monoclinic Zn$_2$IrLa$_2$ [C2/m, no. 12]
functional: r2SCAN
plasma frequency: 3.16 eV
rms Fermi velocity: 3.76 ×10⁵ m/s
resistivity times mean free path: 19.8 ×10⁻¹⁶ Ω m²
lowest plasma frequency: 2.73 eV
highest plasma frequency: 3.74 eV
resistivity times mean free path along best axis: 14.2 ×10⁻¹⁶ Ω m²

amorphous tantalum gallium hafnium oxide (Ga/(Ta+Ga+Hf) = 0.17, Hf/(Ta+Ga+Hf) = 0.11)
functional: r²SCAN+rVV10
remark: a learned potential made the glass
mean Born charge (Ga): 3.37 e
mean Born charge (Hf): 5.39 e
mean Born charge (O): -2.37 e
mean Born charge (Ta): 5.88 e

monoclinic Ir$_2$AsO$_5$ [C2/m, no. 12]
functional: r²SCAN+rVV10
density: 9.25 g/cm³
energy above competing phases: 178 meV/atom
cohesive energy: 4.94 eV/atom
states at Fermi level: 0.23 per eV per atom

Cs2TlTiOF5 [I4mm]
functional: r2SCAN
electron density of states mass: 29 m_e
effective density of conduction states at 300 K: 3.9e+21 per cm³
distance to the next conduction band: 0.63 eV
hole mass: 1.0 m_e
hole density of states mass: 4.6 m_e
effective density of valence states at 300 K: 2.4e+20 per cm³

lead sesquioxide (100)/AlGaAs$_2$(100) [zincblende (110)] interface
functional: r²SCAN+rVV10
work of separation: 1.43 J/m²
shortest distance across: 1.76 Å
interface dipole: -0.923 eV

monoclinic Sn$_2$SrF$_6$ [C2/c, no. 15]
functional: r2SCAN
hole mass (at 16° from the normal to the ab plane): 1.6 m_e
hole mass (at 16° from a): 3.5 m_e
hole mass (along b): 8.8 m_e

C14H28Co3N6O20P4 [P-1]
functional: r²SCAN+rVV10
nearest neighbours (H–O): 0.98 Å
nearest neighbours (N–H): 1.03 Å
nearest neighbours (H–C): 1.07 Å
nearest neighbours (C–O): 1.26 Å
nearest neighbours (N–C): 1.33 Å
nearest neighbours (P–O): 1.50 Å

orthorhombic Zn$_8$Ni$_3$Y$_3$ [Immm, no. 71]
functional: r2SCAN
mean Bader basin volume (Y): 15.6 Å³
mean Bader basin volume (Ni): 15.5 Å³
mean Bader basin volume (Zn): 17.2 Å³